First-principles data

- VCoIr intermetallic (P6_3/mmc, #194): r2SCAN DOS(E_F) (with SOC) 0.39 per eV per atom, atomisation energy per atom including spin-orbit effects 5.58 eV per atom
- Sr2BiTaO6 (strontium bismuth tantalum oxide) (C2/m, #12): r2SCAN electron effective mass perpendicular to the ab plane 0.43 mₑ, electron effective mass along the b axis 0.46 mₑ, electron mass parallel to the a-axis 1.0 mₑ
- Ba2RuZnO6 (barium ruthenium zinc oxide) (Fm-3m, #225), under uniaxial strain of +2% in the [111] direction: PBEsol+DMFT (remark: not the ground state) largest lasting magnetic moment of any d shell in the paramagnetic regime 1.350 μB, largest instantaneous d-electron local moment 2.063 μB, quasiparticle mass renormalization 2.056
- BaGa2Ge2 (barium gallium germanide) (I4/mmm, #139): r2SCAN ρλ product along [001] 19.84 10⁻¹⁶ Ω m²
- Pd3P2Se6S2 (P-3m1, #164): r2SCAN+rVV10 (remark: without LO-TO splitting) maximum zone-center phonon frequency (no LO-TO splitting) 699 cm^-1
- TaPdGe (tantalum palladium germanide) (Pnma, #62): r2SCAN DOS(E_F) (with SOC) 0.50 per eV per atom
- cubic BaFeO3, -1.2% isotropic strain within the (111) plane: PBEsol+DMFT largest lasting magnetic moment of any d shell in the paramagnetic regime 3.785 μB, largest instantaneous d-electron local moment 3.944 μB
- MgInNpCl6 (magnesium indium neptunium chloride) (P-31c, #163): HSE06 theoretical E_g^dir 3.85 eV
- Cd2Mn3O8 (cadmium manganese oxide) (C2/m, #12): Boltzmann equation in r2SCAN+U coherence fraction κ_C/κ_L at room temperature (r2SCAN+U, BTE) 3.00 %, mean fractional phonon linewidth ⟨Γ/ω⟩ at room temperature from r²SCAN+U 1.1 %
- CaSbF5 (C2/c, #15): r2SCAN shifted to the HSE06 gap lowest photon energy with direct absorption coefficient α_dir ≥ 1 μm⁻¹ 5.84 eV, theoretical absorption onset relative to the band gap 0.00 eV, lowest photon energy with direct absorption coefficient α_dir ≥ 10 μm⁻¹ 5.94 eV, linear absorption coefficient (direct transitions, 589 nm) 0.00 per μm, maximum theoretical PV efficiency for a 0.5-micrometer-thick absorber (direct absorption only) 0.0 %
- C12H14N2O (P2_1, #4): r2SCAN+rVV10 C 2p orbital occupancy per atom 2.9, VBM-referenced center of mass of the occupied C 2p partial DOS -4.58 eV, H 1s orbital occupancy per atom 0.7, VBM-referenced center of mass of the occupied H 1s partial DOS -5.62 eV, O 2p orbital occupancy per atom 4.8, VBM-referenced center of mass of the occupied O 2p partial DOS -3.26 eV
- SrNb2O6 (strontium niobium oxide) (P-31m, #162): HSE06+BSE ground-state direct-exciton binding energy 1.013 eV, energy of the first bright exciton 4.438 eV, refractive index at λ = 589 nm from the Bethe–Salpeter equation 2.207